Simulation summary

ScCoPtAg [Pmmm]
functional: r²SCAN+rVV10
cell volume: 61.45 Å³
number of atoms in the cell: 4

Mg2ZnCdS4 [Cm]
functional: DFT (r2SCAN)
cell volume: 719.2 Å³
number of atoms in the cell: 32
volume per atom: 22.48 Å³

CHf₂O [P4/nmm, No. 129]
functional: hybrid DFT (HSE06)
cell volume: 96.51 Å³
number of formula units Z: 2

Nb₂ORb₄S₁₀ [Pca2₁, No. 29]
functional: r²SCAN+rVV10
cell volume (68 atoms): 1794 Å³